Computed values

[r²SCAN] KO₈P₂Ta (space group P3̄): unit cell volume = 180.0 Å³, number of atoms in the cell = 12, volume per atom = 15.00 Å³
[r²SCAN] Zr6Ru5Ir (space group Immm): unit cell volume = 417.1 Å³, number of atoms in the cell = 24, volume per atom = 17.38 Å³
[r²SCAN] Fe₃NiPt₂ (space group C2/m): unit cell volume (Z = 2) = 158.1 Å³, volume per atom = 13.17 Å³
[EAM (force field)] CoCuFe₂ (space group Pmmm): unit cell volume = 46.82 Å³, number of formula units Z = 1, volume per atom = 11.71 Å³